Calculated properties

Formula & Symmetry & Functional & Result \\
\hline
AgAuF$_{4}$ & I4/mcm & r2SCAN shifted to the HSE06 gap & ordinary refractive index at 589 nm 1.97; real part of the refractive index for E ∥ c at 589 nm 2.24 \\
perovskite LuGaO$_{3}$ & Pnma & r2SCAN shifted to the HSE06 gap & real part of the refractive index for E ∥ a at 589 nm 2.03; n$_{b}$(589 nm) 2.00; real part of the refractive index for E ∥ c at 589 nm 2.03 \\
K2BaRhO4 & I-4m2 & r2SCAN shifted to the HSE06 gap & ordinary refractive index at 589 nm 2.41; real part of the refractive index for E ∥ c at 589 nm 1.86 \\
BaSiTeO$_{6}$ & P312 & r2SCAN shifted to the HSE06 gap & ordinary refractive index at 589 nm 1.81; real part of the refractive index for E ∥ c at 589 nm 1.77 \\